We ran DFT-LDA on BiO2 (space group P42/mnm) (remark: doubtful: it includes the strain energy of another functional's geometry) and found that its energy relative to the C2/c structure is 83.00 meV/atom.